Calculated properties

PtSb₂Zr₆ (P6̄2m, No. 189) by r²SCAN → formation energy -0.82 eV atom⁻¹
In₀.₁₈₇₅Al₀.₈₁₂₅N–Al₀.₅Ga₀.₅N heterointerface on a (0001) GaN substrate by HSE06 + SOC → CBO (second layer relative to the first layer) 0.278 eV, calculated energy gap of the second layer 4.12 eV
Li₃S₆ScTi₂ (P1̄, No. 2) by r²SCAN → avg. Bader charge (Li) 0.90 e, avg. Bader charge (Sc) 1.84 e, avg. Bader charge (Ti) 1.74 e, avg. Bader charge (S) -1.34 e
Y5Ni2Sb (I4/mcm) by r²SCAN (remark: metallic, and in good metals electrons carry most of the heat) → ratio of bulk to shear moduli (K/G) 2.73, longitudinal acoustic velocity 4.15 km/s, shear-wave speed cs 2.06 km/s, vm 2.31 km/s, ΘD 237 K, κ_min 0.55 W/mK
BaSr3Ir (Cmc21) by r2SCAN+rVV10 → bare plasma frequency ωpl 1.91 eV, rms band velocity at the Fermi level 3.38 ×10⁵ m/s, electrical resistivity times electron MFP 47.1 ×10⁻¹⁶ Ω m², minimum plasma energy ħω_p 1.79 eV, largest principal plasma frequency 2.11 eV, ρ0λ along the best axis 36.5 ×10⁻¹⁶ Ω m²
C₄H₈ClLiO₂ (P2₁2₁2₁, No. 19) by r2SCAN and r2SCAN+rVV10 (remark: signs depend on the cell's orientation) → lattice-mediated part of the Pockels coefficient r63 0.33 pm/V, lattice-mediated part of the Pockels coefficient r52 -0.07 pm/V, lattice-mediated part of the Pockels coefficient r41 0.01 pm/V
AcBr2I (Cmcm), (100) surface, 9.6 Å film by r²SCAN → surface ionization potential (IP) 6.18 eV
pyrochlore F₆Hg₂Mn₂S by HSE06 → ion-clamped dielectric constant 3.32, optical index n 1.82, optical birefringence 0.000, R (below Eg) 0.085, electronic polarizability 17.4 Å³ per formula unit
GdSn₂Zn (P4/nmm, No. 129) by r²SCAN → percentage lattice strain Δa/a at 1% volume dilatation 0.26, Δc/c0 in percent at a ΔV/V0 of 1% 0.49
CsCrCl3 (C2/c) by HSE06 → ion-clamped dielectric constant 2.96, optical index n 1.72, optical birefringence 0.075, R (below Eg) 0.070, electronic polarizability 12.9 Å³ per formula unit
Pd₃Sb₂Sr₂ (C2/m, No. 12) by r²SCAN → avg. Bader charge (Sr) 1.38 e, avg. Bader charge (Pd) -0.64 e, avg. Bader charge (Sb) -0.42 e
AsScTe (Pnma, No. 62) by HSE06 → calculated minimum direct band gap 0.59 eV, calculated band gap in the presence of spin-orbit coupling 0.47 eV
CrPd₆Sb (P4/mmm, No. 123) by r²SCAN → bulk resistivity times mean free path along the axis where the product is largest 18.9 ×10⁻¹⁶ Ω m²
SrBi2O6 (P-31m), interstitial Bi by r2SCAN with HSE06 band edges (remark: further charges may be stable) → triple donor level (2+/3+) above Ev 2.03 eV, double donor level (+/2+) above Ev 2.12 eV, double donor level (+/2+) below Ec 0.65 eV, donor level (0/+) above Ev 2.72 eV, donor level (0/+) below Ec 0.05 eV
RbZnPS4 (P21/m) by r2SCAN+rVV10 shifted to the HSE06 gap → static refractive index n(0) 2.06, ion-clamped dielectric constant 4.24, 589 nm refractive index 2.12, double refraction at long wavelengths 0.157, birefringence at 589 nm 0.173, reciprocal dispersive power 23
Hf(0001)/Pt₆Si₅(001) interface by r2SCAN+rVV10 → work of separation 4.57 J/m2, shortest distance across the interface 2.66 Å, contact potential difference Φ(film) − Φ(substrate) -0.471 eV